Within r2SCAN, CaCo2CP (space group Cmcm) is found to have an E above hull of 120 meV atom⁻¹, a cohesive energy E_c of 4.94 eV atom⁻¹, a N(E_F) of 0.32 per eV per atom, a γ_bare of 3.80 mJ/(mol K²) and a mass per unit volume of 5.35 g/cm³.

Within r2SCAN, tetragonal NbW3 (space group P4/mmm) is found to have a S(298.15 K) of 126.44 J/(mol K).

Within r2SCAN, TiTaB glass (atomic ratio Ti:Ta:B = 45:23:32) (remark: a learned potential made the glass) is found to have a S_vib at room temperature of 2.92 k_B per atom and a zero-point vibrational energy (ZPVE) of 54.4 meV atom⁻¹.

Within PBEsol+DMFT, hexagonal TiTe (space group P-6m2) is found to have a Sommerfeld parameter γ of 1.410 mJ/(mol K²).

Within r²SCAN+rVV10, Hf20.7La10Si2.9Ba2.1O64.3 glass (remark: a learned potential made the glass) is found to have a S_vib at room temperature of 2.67 k_B per atom and a zero-point vibrational energy (ZPVE) of 64.2 meV atom⁻¹.

hexagonal Sc2VB6 (space group P6/mmm) was studied in r2SCAN, where its E above hull equals 12 meV atom⁻¹, its cohesive energy E_c equals 6.42 eV atom⁻¹, its N(E_F) equals 0.17 per eV per atom, its γ_bare equals 3.51 mJ/(mol K²) and its mass per unit volume equals 4.11 g/cm³.

Within PBEsol+DMFT, trigonal Rh3MgIn2 (space group P-3m1) is found to have a Sommerfeld parameter γ of 3.900 mJ/(mol K²).

monoclinic V5Ru6Si (space group P2/m) was studied in r2SCAN, where its E above hull equals 1 meV atom⁻¹, its cohesive energy E_c equals 5.92 eV atom⁻¹, its N(E_F) equals 0.63 per eV per atom, its γ_bare equals 17.8 mJ/(mol K²) and its mass per unit volume equals 9.31 g/cm³.

Within PBEsol+DMFT, a (110) slab of tetragonal Ir4CoAl5 (space group P4/mmm) (6.3 Å thick layer) is found to have a Sommerfeld parameter γ of 14.67 mJ/(mol K²).

Within r²SCAN+rVV10, rhombohedral BiPa3S8 (space group R-3m) is found to have an E above hull of 129 meV atom⁻¹, a cohesive energy E_c of 5.44 eV atom⁻¹, a N(E_F) of 0.48 per eV per atom, a γ_bare of 13.7 mJ/(mol K²), a mass per unit volume of 5.23 g/cm³ and a ΔE_f with SOC of -1.437 eV atom⁻¹.

SnS (space group P-1) was studied in r²SCAN+rVV10, where its constant-volume heat capacity at 50 K equals 20.0 J/(mol K), its constant-volume heat capacity at 100 K equals 34.6 J/(mol K), its constant-volume heat capacity at 200 K equals 44.8 J/(mol K), its constant-volume heat capacity at 298 K equals 47.4 J/(mol K), its constant-volume heat capacity at 600 K equals 49.2 J/(mol K) and its constant-volume heat capacity at 1000 K equals 49.6 J/(mol K). As measured, SnS (Pnma) has a heat capacity of 11.8 cal/(mol K) (298 K).

Within r2SCAN, Pr3UO6Cl3 (space group P63/m) is found to have a constant-volume heat capacity at 50 K of 68 J/(mol K), a constant-volume heat capacity at 100 K of 151 J/(mol K), a constant-volume heat capacity at 200 K of 239 J/(mol K), a constant-volume heat capacity at 298 K of 277 J/(mol K), a constant-volume heat capacity at 600 K of 311 J/(mol K) and a constant-volume heat capacity at 1000 K of 318 J/(mol K).

orthorhombic Hf5NbRu6 (space group Immm) was studied in r2SCAN, where its E above hull equals 18 meV atom⁻¹, its cohesive energy E_c equals 7.09 eV atom⁻¹, its N(E_F) equals 0.35 per eV per atom, its γ_bare equals 10.0 mJ/(mol K²), its mass per unit volume equals 13.24 g/cm³ and its ΔE_f with SOC equals -0.763 eV atom⁻¹.

orthorhombic V2FePt3 (space group Cmmm) was studied in r2SCAN, where its E above hull equals 29 meV atom⁻¹, its cohesive energy E_c equals 5.74 eV atom⁻¹, its N(E_F) equals 0.59 per eV per atom, its γ_bare equals 8.28 mJ/(mol K²), its mass per unit volume equals 14.45 g/cm³ and its ΔE_f with SOC equals -0.554 eV atom⁻¹.

monoclinic Sr2Ni2Zn3 (space group C2/m) was studied in r2SCAN, where its E above hull equals 30 meV atom⁻¹, its cohesive energy E_c equals 2.67 eV atom⁻¹, its N(E_F) equals 0.51 per eV per atom, its γ_bare equals 8.47 mJ/(mol K²) and its mass per unit volume equals 5.82 g/cm³.

Within r2SCAN, trigonal In2TeO6 (space group P321) is found to have a lattice vibrational entropy at 50 K of 9.9 J/(mol K), a lattice vibrational entropy at 100 K of 40.5 J/(mol K), a lattice vibrational entropy at 200 K of 108.0 J/(mol K), a lattice vibrational entropy at 298 K of 167.4 J/(mol K), a lattice vibrational entropy at 600 K of 300.6 J/(mol K) and a lattice vibrational entropy at 1000 K of 408.6 J/(mol K).

tetragonal Au4Zn5 (space group I4/mmm) was studied in r2SCAN, where its E above hull equals 51 meV atom⁻¹, its cohesive energy E_c equals 2.51 eV atom⁻¹, its N(E_F) equals 0.23 per eV per atom, its γ_bare equals 4.95 mJ/(mol K²), its mass per unit volume equals 13.24 g/cm³ and its ΔE_f with SOC equals -0.176 eV atom⁻¹.

Within r²SCAN, harmonic, rhombohedral ordered In0.5Al0.5BO3 (space group R-3) is found to have a band-edge frequency ratio f_upper/f_lower of the first phononic bandgap calculated with r2SCAN (1 if no gap exists) of 1.13, a zero-point vibrational energy (ZPVE) from the r2SCAN meta-GGA of 106.2 meV atom⁻¹ and a phonon entropy at 298 K calculated with r2SCAN of 60.5 J/(mol K).

LaNi2Zn4 (space group P42/mnm) was studied in r2SCAN, where its E above hull equals 8 meV atom⁻¹, its cohesive energy E_c equals 3.08 eV atom⁻¹, its N(E_F) equals 0.45 per eV per atom, its γ_bare equals 7.42 mJ/(mol K²) and its mass per unit volume equals 7.82 g/cm³.

cubic Pd7Ni (space group Fm-3m) was studied in PBEsol+DMFT, where its Sommerfeld parameter γ equals 39.880 mJ/(mol K²).

doubly substituted Ag3Sn (Ag → Cu at 4 of 18 Ag sites, Sn → Pb at 3 of 6 Sn sites) was studied in r2SCAN (remark: it fails the test of stability), where its relative volume of formation equals -4.12 %, its enthalpy of formation from the elements equals 0.0723 eV/atom and its energy above the convex hull of competing phases equals 0.085 eV/atom.

Within r2SCAN, rhombohedral ScHfPTe (space group R3m) is found to have an E above hull of 100 meV atom⁻¹, a cohesive energy E_c of 5.34 eV atom⁻¹, a N(E_F) of 0.13 per eV per atom, a γ_bare of 1.24 mJ/(mol K²), a mass per unit volume of 7.44 g/cm³ and a ΔE_f with SOC of -1.327 eV atom⁻¹.

Within r2SCAN, rhombohedral ordered Mg0.5Cd0.5S0.5Te0.5 (space group R3m) is found to have a minimum optical phonon frequency ω_min at the Γ point (imaginary modes negative) of 52.95 cm^-1, an isotropically averaged linear thermal expansion coefficient (TEC) at room temperature of 6.565 ppm/°C, an overall Grueneisen parameter (T = 300 K) of 0.671, a heat capacity C_p at room temperature of 47.10 J/(mol K) and a S(298.15 K) of 73.26 J/(mol K).

Mg5Rh2AgIn2 (space group P4/mbm) was studied in r2SCAN, where its E above hull equals 81 meV atom⁻¹, its cohesive energy E_c equals 3.01 eV atom⁻¹, its N(E_F) equals 0.32 per eV per atom, its γ_bare equals 7.4 mJ/(mol K²) and its mass per unit volume equals 5.86 g/cm³.